| crystal | space group | theory | conventional cell volume [Å³] | number of atoms in the cell |
|---|---|---|---|---|
| OS7Si4 | P1, No. 1 | MACE-MPA-0 (machine-learned potential) | 266.8 | 12 |